KLiS (P4/nmm) was studied in PBEsol, where its bulk modulus equals 31 GPa. Ba2InAlTe5 (Cmc21) was studied in r2SCAN+rVV10, where its bulk modulus equals 33 GPa. Within r2SCAN, ZrCuZn$_{5}$ (P4/mmm) is found to have a bulk modulus of 104 GPa. Ba$_{4}$BiI$_{5}$ (Immm) was studied in r2SCAN+rVV10, where its bulk modulus equals 19 GPa.